Simulation summary

At the r2SCAN meta-GGA level, Ba2ZnH6 (space group Fm-3m, no. 225) shows a conduction-band density-of-states effective mass of 0.39 m_0, an effective density of states in the conduction band at room temperature of 6.2e+18 per cm³, a spacing of the two lowest CBs of 3.14 eV, a valence-band hole effective mass of 0.50 m_0, a m_h* (DOS) of 0.99 m_0 and an effective DOS N_v (T = 300 K) of 2.5e+19 per cm³.

At the r2SCAN meta-GGA level, monoclinic lithium hexafluorozirconate (space group P21/c, no. 14) shows a conduction-band density-of-states effective mass of 13 m_0, an effective density of states in the conduction band at room temperature of 1.2e+21 per cm³, a spacing of the two lowest CBs of 0.00 eV, a valence-band hole effective mass of 9.8 m_0, a m_h* (DOS) of 11 m_0 and an effective DOS N_v (T = 300 K) of 9.3e+20 per cm³.

According to r2SCAN meta-GGA, MgZnO2 (space group R-3m, no. 166) has a conduction-band density-of-states effective mass of 0.30 m_0, an effective density of states in the conduction band at room temperature of 4.2e+18 per cm³, a spacing of the two lowest CBs of 3.92 eV, a valence-band hole effective mass of 2.2 m_0, a m_h* (DOS) of 4.0 m_0 and an effective DOS N_v (T = 300 K) of 2e+20 per cm³.

At the r²SCAN+rVV10 level, CsK2BS3 (space group Pmmn, no. 59) shows a conduction-band density-of-states effective mass of 0.51 m_0, an effective density of states in the conduction band at room temperature of 9.2e+18 per cm³, a spacing of the two lowest CBs of 0.25 eV, a valence-band hole effective mass of 1.8 m_0, a m_h* (DOS) of 1.8 m_0 and an effective DOS N_v (T = 300 K) of 6e+19 per cm³.

According to r²SCAN+U, CrNpMoO6 (space group P-31c, no. 163) has a conduction-band density-of-states effective mass of 8.6 m_0, an effective density of states in the conduction band at room temperature of 6.3e+20 per cm³, an E(next same-spin CB) − E(lowest CB) of 0.00 eV, an energy separation to the opposite-spin conduction band minimum of 0.35 eV, a valence-band hole effective mass of 3.0 m_0 and a m_h* (DOS) of 2.6 m_0.

According to r2SCAN meta-GGA, Ca(IO3)2·H2O (space group P21/c) has a conduction-band density-of-states effective mass of 5.0 m_0, an effective density of states in the conduction band at room temperature of 2.8e+20 per cm³, a spacing of the two lowest CBs of 0.00 eV, a valence-band hole effective mass of 2.8 m_0, a m_h* (DOS) of 5.8 m_0 and an effective DOS N_v (T = 300 K) of 3.5e+20 per cm³.

According to r2SCAN meta-GGA, SrCuZn(PO4)2 (space group P-1, no. 2) has a conduction-band density-of-states effective mass of 18 m_0, an effective density of states in the conduction band at room temperature of 1.9e+21 per cm³, an E(next same-spin CB) − E(lowest CB) of 2.49 eV, a valence-band hole effective mass of 8.3 m_0, a m_h* (DOS) of 11 m_0 and an effective DOS N_v (T = 300 K) of 8.6e+20 per cm³.

According to r²SCAN+rVV10, Ba2MnTe3 (space group Cmcm, no. 63) has a conduction-band density-of-states effective mass of 0.53 m_0, an effective density of states in the conduction band at room temperature of 9.5e+18 per cm³, an E(next same-spin CB) − E(lowest CB) of 0.30 eV, a valence-band hole effective mass of 4.5 m_0, a m_h* (DOS) of 7.7 m_0 and an effective DOS N_v (T = 300 K) of 5.4e+20 per cm³.

At the r2SCAN meta-GGA level, Na5AgS3 (space group C2/c, no. 15) shows a conduction-band density-of-states effective mass of 0.27 m_0, an effective density of states in the conduction band at room temperature of 3.6e+18 per cm³, a spacing of the two lowest CBs of 1.62 eV, a valence-band hole effective mass of 1.9 m_0, a m_h* (DOS) of 4.8 m_0 and an effective DOS N_v (T = 300 K) of 2.6e+20 per cm³.

According to r2SCAN meta-GGA, KY(NH2)4 (space group C2/c) has a conduction-band density-of-states effective mass of 0.49 m_0, an effective density of states in the conduction band at room temperature of 8.7e+18 per cm³, a spacing of the two lowest CBs of 1.34 eV, a valence-band hole effective mass of 6.8 m_0, a m_h* (DOS) of 12 m_0 and an effective DOS N_v (T = 300 K) of 1e+21 per cm³.

According to r2SCAN meta-GGA, Ba2Nb2TeO10 (space group Pbca, no. 61) has a conduction-band density-of-states effective mass of 4.1 m_0, an effective density of states in the conduction band at room temperature of 2.1e+20 per cm³, a spacing of the two lowest CBs of 0.00 eV, a valence-band hole effective mass of 11 m_0, a m_h* (DOS) of 14 m_0 and an effective DOS N_v (T = 300 K) of 1.3e+21 per cm³.

According to r2SCAN meta-GGA, TlGeRuO6 (space group P312, no. 149) has a conduction-band density-of-states effective mass of 4.4 m_0, an effective density of states in the conduction band at room temperature of 2.3e+20 per cm³, an E(next same-spin CB) − E(lowest CB) of 0.17 eV, a valence-band hole effective mass of 2.8 m_0, a m_h* (DOS) of 3.3 m_0 and an effective DOS N_v (T = 300 K) of 1.5e+20 per cm³.